DFT results

compound; space group; theory; result
WMoCo2P4; P-6m2; r²SCAN; density of states at the Fermi energy including spin-orbit interaction 0.46 per eV per atom
Ca2Ni4AlSn3; P-4m2; r²SCAN; density of states at the Fermi energy including spin-orbit interaction 0.60 per eV per atom
tetragonal CaCuAuP; P4/nmm; r²SCAN; density of states at the Fermi energy including spin-orbit interaction 0.36 per eV per atom
tetragonal ScW2Tc3; P4/mmm; r²SCAN; density of states at the Fermi energy including spin-orbit interaction 0.31 per eV per atom
monoclinic Ba6Pt2As; C2/m; r2SCAN+rVV10; density of states at the Fermi energy including spin-orbit interaction 0.46 per eV per atom
orthorhombic SrRhSn2; Cmcm; r²SCAN; density of states at the Fermi energy including spin-orbit interaction 0.44 per eV per atom
orthorhombic ScZnInSn; Pmmm; r²SCAN; density of states at the Fermi energy including spin-orbit interaction 0.46 per eV per atom
tetragonal Pb2AcInTe4; I-4m2; r2SCAN+rVV10; density of states at the Fermi energy including spin-orbit interaction 0.05 per eV per atom
orthorhombic BaIrB; Cmce; r²SCAN; density of states at the Fermi energy including spin-orbit interaction 0.37 per eV per atom
monoclinic Ac3Al4Sn2; C2/m; r²SCAN; density of states at the Fermi energy including spin-orbit interaction 0.33 per eV per atom
Sc2WAl3; P63/mmc; r²SCAN; "density of states at the Fermi energy including spin-orbit interaction 0.50 per eV per atom; atomization energy per atom with SOC 4.74 eV atom⁻¹"
Hf3Pd12Bi; P4/mmm; r²SCAN; density of states at the Fermi energy including spin-orbit interaction 0.28 per eV per atom
tetragonal La2Th; I4/mmm; r²SCAN; density of states at the Fermi energy including spin-orbit interaction 1.00 per eV per atom
cubic TiPdPtIn; F-43m; r²SCAN; density of states at the Fermi energy including spin-orbit interaction 0.75 per eV per atom
monoclinic Mg16IrAl12; Cm; r²SCAN; "density of states at the Fermi energy including spin-orbit interaction 0.34 per eV per atom; atomization energy per atom with SOC 2.73 eV atom⁻¹"
tetragonal Ca3Pd2Au; P4/mmm; r²SCAN; density of states at the Fermi energy including spin-orbit interaction 0.37 per eV per atom
tetragonal CePaO4; I4_1/amd; r²SCAN; density of states at the Fermi energy including spin-orbit interaction 0.39 per eV per atom
Zr2Mn3Sn; P63/mmc; r²SCAN; density of states at the Fermi energy including spin-orbit interaction 0.52 per eV per atom
HfTi2Bi; P4/mmm; r²SCAN; density of states at the Fermi energy including spin-orbit interaction 0.97 per eV per atom
Ba6MgAu2; Immm; r²SCAN; density of states at the Fermi energy including spin-orbit interaction 0.79 per eV per atom
trigonal Ta3Mn7FeAl; P3m1; r²SCAN; "density of states at the Fermi energy including spin-orbit interaction 0.72 per eV per atom; atomization energy per atom with SOC 4.53 eV atom⁻¹"
orthorhombic Sr2AuSi3; Fmmm; r²SCAN; density of states at the Fermi energy including spin-orbit interaction 0.12 per eV per atom
cubic PdPt7; Fm-3m; r²SCAN; density of states at the Fermi energy including spin-orbit interaction 1.73 per eV per atom
rhombohedral Zr6RhPt; R-3; r²SCAN; "density of states at the Fermi energy including spin-orbit interaction 1.11 per eV per atom; atomization energy per atom with SOC 5.96 eV atom⁻¹"